scandium hafnium sulfide (Sc2HfS4) (Cmmm) was studied in DFT (r2SCAN), where its imaginary part of the dielectric constant due to interband transitions at 3 eV equals 3.5 and its imaginary part of the dielectric constant due to interband transitions at 5 eV equals 5.9.

Within DFT (r2SCAN), Zr4Ru3Cu (Pmmm) is found to have an imaginary part of the dielectric constant due to interband transitions at 0.5 eV of 38, an imaginary part of the dielectric constant due to interband transitions at 0.75 eV of 33, an imaginary part of the dielectric constant due to interband transitions at 1 eV of 32, an imaginary part of the dielectric constant due to interband transitions at 1.25 eV of 38, an imaginary part of the dielectric constant due to interband transitions at 1.5 eV of 32 and an imaginary part of the dielectric constant due to interband transitions at 2 eV of 22.

strontium zinc silicide (SrZn4Si2) (Cmmm) was studied in DFT (r2SCAN), where its imaginary part of the dielectric constant due to interband transitions at 3 eV equals 23 and its imaginary part of the dielectric constant due to interband transitions at 5 eV equals 6.0.

Within DFT (r2SCAN), intermetallic ZrPdAgZn (F-43m) is found to have an imaginary part of the dielectric constant due to interband transitions at 0.5 eV of 102, an imaginary part of the dielectric constant due to interband transitions at 0.75 eV of 46, an imaginary part of the dielectric constant due to interband transitions at 1 eV of 24, an imaginary part of the dielectric constant due to interband transitions at 1.25 eV of 15, an imaginary part of the dielectric constant due to interband transitions at 1.5 eV of 12 and an imaginary part of the dielectric constant due to interband transitions at 2 eV of 11.

Within r2SCAN+rVV10, Y6SbTe2Se3 (C2/m) is found to have an imaginary part of the dielectric constant due to interband transitions at 0.5 eV of 45, an imaginary part of the dielectric constant due to interband transitions at 0.75 eV of 25, an imaginary part of the dielectric constant due to interband transitions at 1 eV of 12, an imaginary part of the dielectric constant due to interband transitions at 1.25 eV of 22, an imaginary part of the dielectric constant due to interband transitions at 1.5 eV of 9.4 and an imaginary part of the dielectric constant due to interband transitions at 2 eV of 4.8.

intermetallic Sr2MgRh2 (P4/mbm) was studied in DFT (r2SCAN), where its imaginary part of the dielectric constant due to interband transitions at 3 eV equals 11 and its imaginary part of the dielectric constant due to interband transitions at 5 eV equals 3.6.

Within DFT (r2SCAN), intermetallic Sr2Au3Al (Pmm2) is found to have an imaginary part of the dielectric constant due to interband transitions at 3 eV of 4.6 and an imaginary part of the dielectric constant due to interband transitions at 5 eV of 4.7.

Ti2Sn (P63/mmc) was studied in DFT (r2SCAN), where its imaginary part of the dielectric constant due to interband transitions at 3 eV equals 14 and its imaginary part of the dielectric constant due to interband transitions at 5 eV equals 9.7.

Ca3Zn8In3 (Immm) was studied in DFT (r2SCAN), where its imaginary part of the dielectric constant due to interband transitions at 0.5 eV equals 106, its imaginary part of the dielectric constant due to interband transitions at 0.75 eV equals 67, its imaginary part of the dielectric constant due to interband transitions at 1 eV equals 46, its imaginary part of the dielectric constant due to interband transitions at 1.25 eV equals 39, its imaginary part of the dielectric constant due to interband transitions at 1.5 eV equals 32 and its imaginary part of the dielectric constant due to interband transitions at 2 eV equals 23.

NdIrIn2 (Cmcm) was studied in DFT (r2SCAN), where its imaginary part of the dielectric constant due to interband transitions at 3 eV equals 18 and its imaginary part of the dielectric constant due to interband transitions at 5 eV equals 8.5.

intermetallic Mg2In8Al (P4/mmm) was studied in DFT (r2SCAN), where its imaginary part of the dielectric constant due to interband transitions at 0.5 eV equals 158, its imaginary part of the dielectric constant due to interband transitions at 0.75 eV equals 116, its imaginary part of the dielectric constant due to interband transitions at 1 eV equals 69, its imaginary part of the dielectric constant due to interband transitions at 1.25 eV equals 54, its imaginary part of the dielectric constant due to interband transitions at 1.5 eV equals 38 and its imaginary part of the dielectric constant due to interband transitions at 2 eV equals 18.

Within r2SCAN+rVV10, francium potassium antimonide (FrKSb3) (Fmmm) is found to have an imaginary part of the dielectric constant due to interband transitions at 3 eV of 5.8 and an imaginary part of the dielectric constant due to interband transitions at 5 eV of 7.0.